Computed values

Task: estimate the r²SCAN result for Y3Ni6Ga2 [Im-3m].
Answer: per-atom electron population of the occupied Ga(4p) states 2.5 and centre of gravity of the occupied Ga 4p states with respect to the Fermi energy -3.25 eV

Q: What does r²SCAN give for CsBeF3 [Pnma]?
A: The electron DOS mass mde is 0.53 m_e, the 300 K effective density of conduction-band states NC is 9.7e+18 per cm³, the gap to the next-higher conduction band is 0.98 eV, the effective mass of holes is 10 m_e, the mdh* is 18 m_e and the effective density of states in the valence band at 300 K is 1.9e+21 per cm³.

Task: estimate the r²SCAN+rVV10 result for Rb4Cl3F [Cmmm].
Answer: theoretical minimum direct band gap 5.27 eV

Q: What does r²SCAN give for Y2Ag2Sn [P4/mbm]?
A: The abs. cross section per particle volume (small sphere in water, 400–700 nm) is 17 μm²/μm³ and the abs. cross section per particle volume (small sphere in water, 700–1350 nm) is 5.0 μm²/μm³.